{"formula": "AlSi3As", "sg": "Cc", "xc": "HSEsol", "magnetic moment [μB/formula unit]": 0.00}